Simulation summary

rVV10 run on titanium tin carbide MAX phase (space group #194) finished: volume of the unit cell (Z = 2) = 122.1 Å³
r²SCAN+rVV10 run on MoB2O6 (space group #4) finished: cell volume V = 201.8 Å³, number of formula units Z = 2
PET-OMat-S (machine-learned potential) run on Sr2Cu2SiGe (space group #25) finished: unit-cell volume = 139.7 Å³, number of formula units Z = 1
LDA run on BaMgAu2 (space group #166) finished: cell volume V (hexagonal axes, 12 atoms) = 301.3 Å³
r²SCAN run on La2NiAl7 (space group #109) finished: unit cell volume = 806.0 Å³, number of atoms in the cell = 40, volume per atom = 20.15 Å³
GGA-PBEsol run on silver aluminium selenide (space group #156) finished: unit cell volume (4 atoms) = 83.46 Å³
r²SCAN+rVV10 run on Ti2SSeTe2 (space group #160) finished: unit cell volume (hexagonal axes) = 435.0 Å³, number of formula units Z = 3
HSE run on Cd2Zn5S5Te2 (space group #160) finished: unit cell volume (hexagonal axes) = 1009 Å³, number of atoms in the cell = 42
r²SCAN run on stannite copper magnesium tin sulfide finished: volume of the conventional unit cell = 329.7 Å³, number of formula units Z = 2, volume per atom = 20.61 Å³
MACE-MPA-0 (machine-learned potential) run on Pb2Ge5Si5 (space group P3m1) finished: volume of the conventional unit cell = 298.2 Å³, number of atoms in the cell = 12
rev-vdW-DF2 run on HfTiVTe6 (space group #156) finished: unit-cell volume (9 atoms) = 243.0 Å³, volume per atom = 27.00 Å³
PET-OMat-S (machine-learned potential) run on RuCo4NiIn2 (space group #166) finished: conventional cell volume (hexagonal axes, Z = 3) = 325.8 Å³, volume per atom = 13.57 Å³
r²SCAN run on BaCaMg (space group #107) finished: volume of the conventional unit cell (Z = 2) = 253.7 Å³
GGA-PBE run on PbZnS2 (space group #166) finished: volume of the conventional unit cell (hexagonal axes) = 256.6 Å³, number of formula units Z = 3
LAK run on CsNa5P2 (space group #71) finished: cell volume V = 490.4 Å³, number of formula units Z = 2
r²SCAN+rVV10 run on Cs2KSc3Zr2S10 (space group #8) finished: cell volume (Z = 2) = 972.7 Å³, volume per atom = 27.02 Å³
r²SCAN+rVV10 run on Hg2InSe3I (space group #1) finished: unit cell volume (14 atoms) = 430.1 Å³, volume per atom = 30.72 Å³
r²SCAN run on WFe4Al3 (space group #139) finished: unit-cell volume (16 atoms) = 190.7 Å³, volume per atom = 11.92 Å³
r²SCAN+U run on scheelite strontium tungstate finished: cell volume V = 352.1 Å³, number of formula units Z = 4
r²SCAN run on fcc La (space group Fm-3m) finished: unit cell volume = 148.7 Å³, number of atoms in the cell = 4, volume per atom = 37.16 Å³
GGA-PBE run on MnFeCo (space group Fmm2) finished: volume of the unit cell = 137.1 Å³, number of formula units Z = 4
r²SCAN run on LaAg(SO4)2 (space group #164) finished: unit-cell volume = 180.2 Å³, number of atoms in the cell = 12
r²SCAN+rVV10 run on La4PS3 (space group #221) finished: unit cell volume (8 atoms) = 206.6 Å³
LDA run on KHI2 (space group I4/mcm) finished: cell volume (16 atoms) = 487.4 Å³, volume per atom = 30.47 Å³
GGA-PBEsol run on TiWSi (space group #156) finished: cell volume (3 atoms) = 46.87 Å³
SOGGA run on In2AuSn2 (space group #156) finished: unit-cell volume = 125.6 Å³, number of formula units Z = 1
GGA-PBEsol run on CoPdSi2 (space group #123) finished: unit cell volume (4 atoms) = 48.63 Å³
GGA-PBEsol run on HfTaCN (space group #156) finished: conventional cell volume (8 atoms) = 93.42 Å³
MACE-MPA-0 (machine-learned potential) run on La3CBi (space group Pm-3m) finished: unit cell volume = 137.9 Å³, number of formula units Z = 1
optPBE-vdW run on CeCO (space group #12) finished: volume of the conventional unit cell = 183.3 Å³, number of atoms in the cell = 12
GGA-PBEsol run on LaAuO2 (space group R-3m) finished: cell volume V (hexagonal axes) = 226.9 Å³, number of atoms in the cell = 12
GGA-PBEsol run on cubic NaTaO3 (space group Pm-3m) finished: unit cell volume = 61.60 Å³, number of atoms in the cell = 5